Simulation summary

r²SCAN predicts that WOsB₄ (#187) has a cell volume (6 atoms) of 55.44 Å³. r²SCAN gives dreyerite (BiVO₄) a volume of the conventional unit cell of 344.8 Å³ and a number of atoms in the cell of 24.